DFT results

compound, space group, case, theory, remark, result, expt.
Sc2S2IBr, Pmm2, -, r²SCAN+rVV10, -, in-plane electron mass 1.7 m0; density-of-states mass of conduction electrons 4.4 m0; 300 K effective density of conduction-band states N_C 2.3e+20 cm⁻³; E_CB2 − E_CB1 0.00 eV; hole effective mass m_h* 0.55 m0; intralayer hole effective mass 0.39 m0, -
Cu4FeGe2S7, C2, "Cu 2p XPS peak, reference: copper, in space group 225", DFT (r2SCAN), -, core-level-to-VBM binding energy difference 932.29 eV; XPS binding energy shift -0.41 eV; ΔBE (initial-state contribution) -1.15 eV; screening contribution to the core-level shift 0.74 eV, -
Eu2Mo3O10(SeO3)2·H2O, P21/m, -, DFT (r2SCAN), -, magnetization 0.40 T; spin polarization of the density of states at the Fermi level 97 %, -
VOF2, Cc, -, r²SCAN+U, -, density ρ 3.46 g/cc; formation energy with respect to competing phases 30 meV/atom, "VOF2 (phase not stated): density 3.396 g/cm³ (293 K, pycnometry)"
Hf2Cu3Ag, P4mm, -, DFT (r2SCAN), -, resistivity–mean free path product along the worst axis 39.6 ×10⁻¹⁶ Ω m²; transport spin polarisation -6 %, -
AuGa5Te8, C2, holes, HSE06+SOC, -, "max. power factor/τ (Seebeck magnitude ≥ 100 μV/K, T = 300 K) 5.6 ×10¹⁰ W/(m K² s)", -
Ni2Pd2Pt, Immm, -, DFT (r2SCAN), -, Ni-site V_zz 4.60 ×10²¹ V/m²; EFG asymmetry (Ni) 0.34; absolute value of the nuclear quadrupole coupling constant of nickel 18.0 MHz; highest Ni NQR frequency 9.18 MHz; Pd-site V_zz -0.87 ×10²¹ V/m², -
Y2Mo3O12, Pba2, electrons, hybrid DFT (HSE06), -, thermopower S with 1e+18 carriers/cm³ at 900 K -705 uV/K; thermopower S with 1e+19 carriers/cm³ at 900 K -507 uV/K; thermopower S with 1e+20 carriers/cm³ at 900 K -309 uV/K; thermopower S with 1e+21 carriers/cm³ at 900 K -115 uV/K, -
AgCuVO4, Pnma, -, DFT (r2SCAN), -, atomic volume 12 Å³ per atom, -
Ra2FePuO6, Fm-3m, -, r²SCAN+U, -, Fe 3d orbital occupancy per atom 5.6; centroid of the occupied Fe 3d PDOS (E_VBM = 0) -5.89 eV; Pu 6d orbital occupancy per atom 1.7; centroid of the occupied Pu 6d PDOS (E_VBM = 0) -3.41 eV; Pu 5f orbital occupancy per atom 4.7; centroid of the occupied Pu 5f PDOS (E_VBM = 0) -1.66 eV, -
MgRh3In3, R-3m, -, DFT (r2SCAN), -, Rh 4d partial density of states at the Fermi level per eV per Rh atom 0.50; In 5s partial density of states at the Fermi level per eV per In atom 0.035; In 5p partial density of states at the Fermi level per eV per In atom 0.31, -
Zr2MoIr, Fm-3m, -, DFT (r2SCAN), -, mean Bader charge on zirconium atoms 1.45 e; mean Bader charge on molybdenum atoms -0.72 e; mean Bader charge on iridium atoms -2.18 e, -
cubic TiW(111) [bcc (111)]/trigonal CaZn2P2(0001) stack, -, -, r²SCAN+rVV10 with HSE06 band edges, this method failed a lab check: a barrier's change between two metals on one substrate, n-type SBH 1.00 eV; p-type SBH 0.50 eV, -
Mg2TiRh4Ge, P4/mmm, -, DFT (r2SCAN), -, Ge-site V_zz 0.00 ×10²¹ V/m², -
Ba3WO6, C2/m, -, DFT (r2SCAN), without LO-TO splitting, highest phonon wavenumber at q = 0 (without LO–TO splitting) 792 cm⁻¹, -
Y3Ga7Al2, Cmmm, -, DFT (r2SCAN), -, atomic volume 20 Å³ per atom, -